First-principles data

* Ba4ZnGaN4 (space group Cmmm): optB86b-vdW unit cell volume (20 atoms) 440.6 Å³
* AuInTe$_{4}$ (space group P$\bar{1}$): GGA-PBEsol unit cell volume 165.4 Å³, number of atoms in the cell 6
* Gd$_{5}$Te$_{7}$ (space group C2/m): r²SCAN unit cell volume (24 atoms) 796.1 Å³, volume per atom 33.17 Å³
* AlC4N2H4Br3 (space group C2/c): r2SCAN+rVV10 unit cell volume 841.7 Å³, number of formula units Z 4, volume per atom 15.03 Å³
* Pt3Ge (space group Cmcm): r²SCAN unit cell volume (16 atoms) 260.2 Å³
* UNCl (uranium nitride chloride) (space group P4/nmm): HSE06+D3(BJ) unit cell volume 104.1 Å³, number of atoms in the cell 6
* BaSrF$_{4}$ (space group P4/mmm): GGA-PBEsol unit cell volume 106.7 Å³, number of formula units Z 1
* CdTe (cadmium(II) telluride) (space group Pm$\bar{3}$n): r2SCAN+rVV10 unit cell volume 520.0 Å³, number of atoms in the cell 12, volume per atom 43.33 Å³
* YSc$_{2}$Ga$_{2}$N$_{5}$ (space group R$\bar{3}$m): GGA-PBE unit cell volume (hexagonal axes) 343.4 Å³, number of atoms in the cell 30, volume per atom 11.45 Å³
* Ta2MoHg (space group Fm-3m): r²SCAN unit cell volume 284.4 Å³, number of formula units Z 4, volume per atom 17.78 Å³
* W$_{2}$CoRh (space group Pmm2): AM05 unit cell volume 54.68 Å³, number of formula units Z 1
* KAgMgS$_{2}$ (space group P2/c): SevenNet-l3i5 (machine-learned potential) unit cell volume (Z = 2) 267.0 Å³, volume per atom 26.70 Å³